{"formula": "C24H56BiI9N4", "sg": "P-1", "xc": "r²SCAN", "remark": "doubtful: the cell isn't fully relaxed", "unit-cell volume (94 atoms) [Å³]": 1207, "volume per atom [Å³]": 12.84}
{"formula": "Zn2SiO4", "sg": "Pbam", "xc": "PET-MAD-S 1.6+D3(BJ) (machine-learned potential)", "cell volume (14 atoms) [Å³]": 125.8}